At the r2SCAN's bands with HSE06's correction to the gap (with spin-orbit coupling) level, UOBr₄ (space group I4/m, No. 87) (temperature: 600, doping: 20) shows a calculated Eg with SOC (negative values indicate band overlap) of 1.98 eV.